r²SCAN run on Pd30Zn4As (Pmmm), interstitial C finished: E_bind (single C interstitial) = -0.45 eV, ΔV_rel(C_i) = 9.3 Å³, change in total magnetization of the cell upon insertion of one C atom = 5.29 μB